{"formula": "B19 TiPd", "sg": "Pmma", "xc": "DFT-r2SCAN", "average DOS within approximately ±0.2 eV of the Fermi level [states/eV per atom]": 1.041, "average band velocity magnitude at EF [10⁵ m/s]": 3.311}
{"formula": "BaSrAg4Ge2Si2", "sg": "Amm2", "case": "+1.5% biaxial strain in the (001) plane", "xc": "DFT-HSE06", "average DOS within approximately ±0.2 eV of the Fermi level [states/eV per atom]": 0.291, "strain energy [meV per atom]": 3.071, "average in-plane normal stress (+ tensile, − compressive) [GPa]": 1.471}
{"formula": "SnNi₂Te₂", "case": "two-dimensional structure, bilayer, 0° twist, Te atop Te", "xc": "TM", "average DOS within approximately ±0.2 eV of the Fermi level [states/eV per atom]": 0.618}
{"formula": "PtFe₆Mn", "sg": "Pmm2", "case": "fixed MnFe₆Ni cell", "xc": "DFT-PBEsol", "average DOS within approximately ±0.2 eV of the Fermi level [states/eV per atom]": 1.103, "spin polarization near EF [%]": 8.86, "maximum site-projected spin moment [μ_B]": 2.424}
{"formula": "(100)-oriented NiPtW surface", "sg": "I4mm", "case": "6.8 Å thick film", "xc": "DFT-PBEsol", "average DOS within approximately ±0.2 eV of the Fermi level [states/eV per atom]": 0.920, "spin polarization near EF [%]": -11.15, "maximum site-projected spin moment [μ_B]": 0.365}
{"formula": "Zr2S2SeTe", "sg": "P3m1", "xc": "r²SCAN+rVV10", "average DOS within approximately ±0.2 eV of the Fermi level [states/eV per atom]": 0.224}
{"formula": "MgAgPdPt", "sg": "Pmmm", "xc": "HSEsol", "average DOS within approximately ±0.2 eV of the Fermi level [states/eV per atom]": 0.304, "average band velocity magnitude at EF [10⁵ m/s]": 8.290}
{"formula": "CsCl-type AlRh", "case": "under biaxial strain of +1% in the (111) plane", "xc": "DFT (LDA)", "average DOS within approximately ±0.2 eV of the Fermi level [states/eV per atom]": 0.295, "average band velocity magnitude at EF [10⁵ m/s]": 5.386, "strain energy [meV per atom]": 3.288, "average in-plane normal stress (+ tensile, − compressive) [GPa]": 4.092}
{"formula": "Al₅FeTi₄", "sg": "P4/mmm", "xc": "DFT (LDA)", "average DOS within approximately ±0.2 eV of the Fermi level [states/eV per atom]": 0.938}
{"formula": "Hf₅Te₄", "sg": "I4/m", "case": "ε_biax = +1% in the (001) plane, all other strains zero", "xc": "DFT-PBEsol", "average DOS within approximately ±0.2 eV of the Fermi level [states/eV per atom]": 0.527, "strain energy [meV per atom]": 2.277, "average in-plane normal stress (+ tensile, − compressive) [GPa]": 1.757}
{"formula": "GaZn₂Ag", "sg": "R3m", "xc": "r²SCAN+SOC", "average DOS within approximately ±0.2 eV of the Fermi level [states/eV per atom]": 0.263, "average band velocity magnitude at EF [10⁵ m/s]": 10.37}
{"formula": "AlHg₃La", "sg": "I4mm", "case": "under biaxial strain of +1% in the (001) plane", "xc": "DFT (LDA)", "average DOS within approximately ±0.2 eV of the Fermi level [states/eV per atom]": 0.398, "strain energy [meV per atom]": 1.256, "average in-plane normal stress (+ tensile, − compressive) [GPa]": 0.906}
{"formula": "PbHf₃", "sg": "Cmcm", "xc": "LAK", "average DOS within approximately ±0.2 eV of the Fermi level [states/eV per atom]": 0.700}
{"formula": "Y2BiO2", "sg": "I4/mmm", "xc": "WC", "average DOS within approximately ±0.2 eV of the Fermi level [states/eV per atom]": 0.123}
{"formula": "WGe₂", "sg": "I4/mmm", "xc": "DFT-PBEsol", "average DOS within approximately ±0.2 eV of the Fermi level [states/eV per atom]": 0.287, "average band velocity magnitude at EF [10⁵ m/s]": 4.591, "arithmetic mean of the Voigt and Reuss shear moduli [GPa]": 145.6, "aggregate Young's modulus Y (VRH) [GPa]": 348.7, "C11 [GPa]": 342.5, "C12 [GPa]": 132.5}
{"formula": "omega-phase Ti", "case": "shear strain of +2.4% between the [112̄0] and [11̄00] directions", "xc": "DFT-HSE06", "average DOS within approximately ±0.2 eV of the Fermi level [states/eV per atom]": 0.473, "average band velocity magnitude at EF [10⁵ m/s]": 2.279, "strain energy [meV per atom]": 2.102, "stress in shear [GPa]": 1.706}